DFT-r2SCAN run on scandium orthoarsenate (ScAsO4) (I4_1/a) finished: bulk modulus K = 177 GPa